Calculated properties

| compound | space group | method | result |
|---|---|---|---|
| ZrTi3S6O2 | #38 | PBE+U | unit cell volume 444.2 Å³; number of formula units Z 2 |
| orthorhombic tantalum(V) nitride | - | PET-OMAD-S (machine-learned potential) | conventional cell volume (Z = 4) 405.6 Å³ |
| Ce2PuN2Te2 | C2/m | r²SCAN | volume of the unit cell 338.5 Å³; number of formula units Z 2 |
| Pt-In-Ga compound Pt4In5Ga3 | #215 | r²SCAN | unit cell volume (12 atoms) 243.5 Å³ |
| NaInAsH | P63mc | LDA | unit cell volume 160.7 Å³; number of atoms in the cell 8 |
| L12 HfIr3 | - | revPBE | unit cell volume (Z = 1) 63.12 Å³; volume per atom 15.78 Å³ |
| V4CP2 | #189 | PBE | cell volume (Z = 3) 249.3 Å³ |
| calcium cadmium zinc selenide (Ca2CdZnSe4) | #38 | r²SCAN | unit cell volume 484.7 Å³; number of formula units Z 2 |
| sodium rubidium lanthanum oxide (NaRbLa2O4) | #187 | MACE-MPA-0 (machine-learned potential) | volume of the conventional unit cell 148.5 Å³; number of formula units Z 1 |
| Sn2Sb2O5 | #164 | rev-vdW-DF2 | volume of the unit cell 144.5 Å³; number of formula units Z 1 |
| WC-type vanadium mononitride | - | PBE | cell volume 17.25 Å³; number of formula units Z 1 |
| Ga4AlSb2As3 | Cm | optB88-vdW | unit-cell volume (20 atoms) 529.1 Å³ |